Simulation summary

| Compound | Space group | Method | Result |
|---|---|---|---|
| Ag2GeS3 | Imm2 | PET-OMAD-S (machine-learned potential) | volume of the conventional unit cell 258.9 Å³; number of formula units Z 2 |
| zirconium tetrachloride | P2/c, #13 | SevenNet-0+D3(BJ) (machine-learned potential) | volume of the conventional unit cell 269.2 Å³; number of atoms in the cell 10; volume per atom 26.92 Å³ |